With MACE-MPA-0 (machine-learned potential), we obtain for InScSe3 in Cm, no. 8 a cell volume (20 atoms) of 516.7 Å³ and a volume per atom of 25.84 Å³.
Calculations on Ba2VSe3S in P21 with r2SCAN meta-GGA yield a unit cell volume of 423.6 Å³ and a number of atoms in the cell of 14.
Calculations on α-MnS in Fm-3m with HSE06 hybrid DFT yield a unit cell volume (8 atoms) of 141.0 Å³.
With HSE06+D3, we obtain for Sc2Co in I4/mcm a cell volume V (Z = 4) of 221.9 Å³.